Simulation summary

Within r2SCAN with HSE06 band edges, Sn on Ca's site in CaSnO3 (R-3) (remark: further charges may be stable) is found to have a transition level above valence band (+2/0) of 3.39 eV and a transition level below conduction band (+2/0) of 1.40 eV. A Bi vacancy (V_Bi) in orthorhombic strontium bismuth tantalate (SrBi2Ta2O9) (Aea2) was studied in HSE06 hybrid DFT (remark: By its imaginary polar vibration the perfect crystal would distort at 0 K, and these numbers are for the undistorted form), where its transition level above valence band (+2/+1) equals 1.00 eV, its transition level below conduction band (+2/+1) equals 2.69 eV, its transition level above valence band (+1/-3) equals 1.73 eV and its transition level below conduction band (+1/-3) equals 1.97 eV. Within r2SCAN with HSE06 band edges, a Mo-on-In antisite defect (Mo_In) in rhombohedral In6MoO12 (R-3) (remark: further charges may be stable) is found to have a transition level above valence band (+3/+2) of 2.80 eV and a transition level below conduction band (+3/+2) of 0.87 eV. Within r2SCAN with HSE06 band edges, interstitial H (H_i) in sulvanite copper niobium sulfide is found to have a transition level above valence band (+1/0) of 1.55 eV, a transition level below conduction band (+1/0) of 1.07 eV, a transition level above valence band (0/-1) of 1.75 eV and a transition level below conduction band (0/-1) of 0.88 eV. Within HSE06 hybrid DFT, In on Cu's site in Cu3In2GaSe6 (C2) (site 2b at 0 0.25 0.5) (remark: further charges may be stable) is found to have a transition level above valence band (+2/+1) of 0.92 eV, a transition level below conduction band (+2/+1) of 0.03 eV, a transition level above valence band (+1/0) of 0.95 eV and a transition level below conduction band (+1/0) of 0.00 eV. Within r2SCAN with HSE06 band edges, a Si-on-Ga antisite defect (Si_Ga) in tetragonal As4Ga2SiZn (I-42m) is found to have a transition level above valence band (+1/0) of 1.67 eV and a transition level below conduction band (+1/0) of 0.01 eV. An As atom occupying an O lattice site (As_O) in alpha-alumina was studied in r2SCAN with HSE06 band edges (remark: further charges may be stable), where its transition level above valence band (+1/0) equals 3.78 eV, its transition level below conduction band (+1/0) equals 4.31 eV, its transition level above valence band (0/-1) equals 4.84 eV and its transition level below conduction band (0/-1) equals 3.26 eV. Si on Al's site in GaAl3P4 (P-43m) was studied in r2SCAN with HSE06 band edges, where its transition level above valence band (+1/0) equals 2.15 eV and its transition level below conduction band (+1/0) equals 0.16 eV. Within HSE06 hybrid DFT, a Cl atom occupying an O lattice site (Cl_O) in rhombohedral tricalcium phosphate (Ca3(PO4)2) (R-3m) (Wyckoff site 18h, x = 0.16, y = 0.84, z = 0.57) is found to have a transition level above valence band (+1/-1) of 4.85 eV and a transition level below conduction band (+1/-1) of 2.63 eV. Within r2SCAN meta-GGA, a Hf vacancy adjacent to a S atom occupying an O lattice site (V_Hf–S_O) in monoclinic hafnium oxide (P2_1/c) (remark: the host may rearrange around S_O–v_Hf(+4); S_O–v_Hf(0) can rearrange into a lower defect; S_O–v_Hf can rearrange into a lower defect) is found to have a transition level above valence band (+4/0) of 1.31 eV. An O-on-Br antisite defect (O_Br) in trigonal BBrO3Pb2 (P321) was studied in HSE06 hybrid DFT, where its transition level above valence band (+1/0) equals 0.99 eV, its transition level below conduction band (+1/0) equals 3.29 eV, its transition level above valence band (0/-1) equals 1.33 eV and its transition level below conduction band (0/-1) equals 2.96 eV. Interstitial H (H_i) in T2-Al2C2Mg was studied in r2SCAN with HSE06 band edges, where its transition level above valence band (+1/-1) equals 1.82 eV and its transition level below conduction band (+1/-1) equals 0.67 eV. Mg on Pr's site in LiPrO2 (P21/c) was studied in HSE06 hybrid DFT (remark: 4f levels left out), where its transition level above valence band (+1/-1) equals 0.73 eV and its transition level below conduction band (+1/-1) equals 4.23 eV. Within HSE06 hybrid DFT, a Si vacancy (V_Si) in cubic Al2Ca3O12Si3 (Ia-3d) is found to have a transition level above valence band (-3/-4) of 4.18 eV and a transition level below conduction band (-3/-4) of 2.89 eV. Within r2SCAN+rVV10 with HSE06 band edges, Tl on Cu's site in TlCuThSe3 (Cmcm) (remark: further charges may be stable) is found to have a transition level above valence band (+2/0) of 0.72 eV, a transition level below conduction band (+2/0) of 1.54 eV, a transition level above valence band (0/-2) of 1.82 eV, a transition level below conduction band (0/-2) of 0.44 eV, a transition level above valence band (-2/-3) of 2.23 eV and a transition level below conduction band (-2/-3) of 0.03 eV. Within HSE06 hybrid DFT, interstitial H adjacent to an Y atom occupying a Ge lattice site (H_i–Y_Ge) in hexagonal germanium dioxide (remark: the host may rearrange around Y_Ge–H_i(+2)) is found to have a transition level above valence band (+2/+1) of 0.74 eV and a transition level below conduction band (+2/+1) of 4.72 eV. Within r2SCAN with HSE06 band edges, Cl on O's site in ZnMo2O7 (P21) (site 2a at 0.25 0.79 0.41) is found to have a transition level above valence band (+1/0) of 3.37 eV, a transition level below conduction band (+1/0) of 1.49 eV, a transition level above valence band (0/-1) of 4.50 eV and a transition level below conduction band (0/-1) of 0.35 eV. Within HSE06 hybrid DFT, H vacancy in C10H14N8O4S2 (P21/c) (site 4e at 0.43 0.11 0.42) is found to have a transition level above valence band (+1/0) of 0.51 eV, a transition level below conduction band (+1/0) of 4.48 eV, a transition level above valence band (0/-1) of 2.72 eV and a transition level below conduction band (0/-1) of 2.27 eV. A Fe atom occupying a Mg lattice site (Fe_Mg) in trigonal CdMg2O3 (P-3m1) was studied in r2SCAN with HSE06 band edges, where its transition level above valence band (+3/+2) equals 0.66 eV, its transition level below conduction band (+3/+2) equals 2.99 eV, its transition level above valence band (+2/+1) equals 0.88 eV, its transition level below conduction band (+2/+1) equals 2.76 eV and its transition level above valence band (+1/0) equals 3.08 eV. Within r2SCAN with HSE06 band edges, interstitial H (H_i) in triclinic Bi4O7 (P-1) (remark: further charges may be stable) is found to have a transition level above valence band (+1/-1) of 1.29 eV and a transition level below conduction band (+1/-1) of 0.90 eV. A Mg atom occupying a Na lattice site (Mg_Na) in O3-NaO2Rh (R-3m) was studied in HSE06 hybrid DFT (remark: further charges may be stable), where its transition level above valence band (+1/0) equals 2.74 eV and its transition level below conduction band (+1/0) equals 0.48 eV. A Ca atom occupying a Na lattice site (Ca_Na) in MgNa2O12Si5 clinopyroxene (Wyck. 2f, x/a = 0.5, y/b = 0.46, z/c = 0.25) was studied in r2SCAN with HSE06 band edges (remark: further charges may be stable), where its transition level above valence band (+1/-1) equals 5.97 eV and its transition level below conduction band (+1/-1) equals 1.03 eV. Ba vacancy in Ba5Ta4O15 (P-3m1) (site 1a at 0 0 0) was studied in HSE06 hybrid DFT, where its transition level above valence band (-1/-2) equals 0.73 eV and its transition level below conduction band (-1/-2) equals 3.80 eV. Within r2SCAN with HSE06 band edges, a S vacancy (V_S) in pyrite-type CdS2 is found to have a transition level above valence band (0/-4) of 1.47 eV. Within r2SCAN+rVV10 with HSE06 band edges, Bi on Sc's site in BiScS3 (P21/m) (remark: further charges may be stable) is found to have a transition level above valence band (+1/0) of 0.02 eV and a transition level below conduction band (+1/0) of 1.80 eV. A Be atom occupying a B lattice site (Be_B) in monoclinic BF13Sn5 (P2_1/c) was studied in r2SCAN+rVV10 with HSE06 band edges, where its transition level above valence band (0/-1) equals 1.72 eV and its transition level below conduction band (0/-1) equals 3.21 eV. Within r2SCAN with HSE06 band edges, a Ta-on-Mg antisite defect (Ta_Mg) in corundum-type Mg4O9Ta2 (P-3c1) (crystallographic site 4d, x/a = 1/3, y/b = 2/3, z/c = 0.31) is found to have a transition level above valence band (0/-1) of 5.09 eV, a transition level below conduction band (0/-1) of 0.86 eV and a transition level above valence band (-1/-2) of 5.76 eV. Within HSE06 hybrid DFT, interstitial H (H_i) in monoclinic AlIn3N4 (Cm) is found to have a transition level above valence band (+1/0) of 1.40 eV and a transition level below conduction band (+1/0) of 0.01 eV. Al on Zn's site in MgZnO2 (Pmc21) was studied in r2SCAN with HSE06 band edges (remark: further charges may be stable), where its transition level above valence band (+1/0) equals 3.77 eV and its transition level below conduction band (+1/0) equals 0.08 eV. An O self-interstitial (O_i) in low-temperature monoclinic bismuth phosphate was studied in r2SCAN with HSE06 band edges (remark: further charges may be stable), where its transition level above valence band (+2/0) equals 1.04 eV, its transition level below conduction band (+2/0) equals 4.29 eV, its transition level above valence band (0/-2) equals 2.70 eV and its transition level below conduction band (0/-2) equals 2.63 eV. Within HSE06 hybrid DFT, interstitial H (H_i) in hexagonal AgAsBa (P6_3/mmc) (remark: further charges may be stable) is found to have a transition level above valence band (+1/-1) of 0.01 eV and a transition level below conduction band (+1/-1) of 0.67 eV. A Zn atom occupying a Li lattice site (Zn_Li) in monoclinic Li4O5Se (C2/c) (8f lattice site located at 0.2, 0.34, 0.15) was studied in HSE06 hybrid DFT, where its transition level above valence band (+1/-1) equals 3.46 eV and its transition level below conduction band (+1/-1) equals 1.35 eV.